DFT results

Aurivillius-phase SrBi₄Ti₄O₁₅ [Cmc2₁]
functional: r2SCAN meta-GGA
calculated smallest direct gap including spin–orbit coupling (SOC): 2.87 eV